Calculated properties

Q: What does DFT-r2SCAN give for G-phase Hf₆Co₁₆Ge₇?
A: The largest sphere-integrated spin magnetisation is 1.26 Bohr magnetons and the altermagnetic stabilisation energy, min E_other − min EAM is -74 meV per magnetic atom.

Task: estimate the Boltzmann equation in r2SCAN+rVV10 result for NiPtS₂Cl₂ [P-3m1, no. 164] (temperature: 300) (remark: without scattering by spins).
Answer: average κL at room temperature (BTE, r2SCAN) 26.56 W/(m K), κ_lat along the lowest-conductivity axis (T = 300 K, BTE, r²SCAN) 0.68 W/(m K) and lattice thermal conductivity anisotropy κ_max/κ_min at room temperature (dispersion-corrected r2SCAN) 58.3

Task: estimate the r2SCAN with HSE06 band edges result for Er₃Si₅/Si(111), with C segregated at the interface (remark: this method failed its lab check; 4f levels left out).
Answer: n-type SBH 0.24 eV and p-type SBH 0.88 eV

Q: What does DFT-r2SCAN give for a missing zirconium atom (VZr) in monoclinic zirconium(IV) oxide (remark: the host may rearrange around v_Zr(-1); v_Zr can rearrange into a lower defect)?
A: The (-/4-) transition level above the valence band is 1.25 eV.

Task: estimate the DFT-r2SCAN result for BaSnSi₂O₆ [Cmcm, no. 63].
Answer: shear modulus G 43.6 GPa, tensile modulus 111 GPa, transverse contraction ratio 0.27, crystal density 4.48 g/cc, bulk modulus of elasticity 76.5 GPa and elastic anisotropy (universal index) 1.1

Q: What does DFT-r2SCAN give for HfTiFe₂Co₂Al₂ [P-4m2, no. 115]?
A: The occupation n_3d per Co atom is 7.9, the DOS-weighted average of E − E_VBM over occupied Co 3d states is -1.94 eV, the occupation n_3p per Al atom is 2.5 and the DOS-weighted average of E − E_VBM over occupied Al 3p states is -3.22 eV.

Q: What does DFT-r2SCAN give for AgMg₃Se₄ [Pm-3m, no. 221]?
A: The real permittivity ε′ at 633 nm is 2.2 and the imaginary part of the dielectric function at 633 nm is 2.4.

Task: estimate the r2SCAN with spin–orbit coupling result for holes in C₂H₄AgN₅O₅ [Cc, no. 9] (remark: The holes are so heavy that they may hop rather than move in bands, which the calculation assumes).
Answer: maximum PF/τ at room temperature 2.6 ×10¹⁰ W/(m K² s), maximum PF/τ at 600 K 2.1 ×10¹⁰ W/(m K² s) and maximum PF/τ at 900 K 1.9 ×10¹⁰ W/(m K² s)

Task: estimate the r2SCAN+U result for LiNpICl₄ [C2/m, no. 12].
Answer: V/N 35.7 A^3/atom

Q: What does r2SCAN shifted to the HSE06 gap give for RbCuPu₂S₄ [Cmcm, no. 63]?
A: The na(589 nm) is 3.10, the nb(589 nm) is 2.50 and the n (E ∥ c, λ = 589 nm) is 2.76.

Task: estimate the r2SCAN+U result for Mn₃Ta₂O₈ [I4₁/a, no. 88].
Answer: wavenumber of the lowest optical phonon at the Γ point 37 cm^-1

Q: What does DFT-r2SCAN give for V₂W₆Al [C2/m, no. 12]?
A: The density of states at the Fermi level with spin-orbit coupling is 0.56 per eV per atom and the E_coh with spin-orbit coupling is 6.52 eV/atom.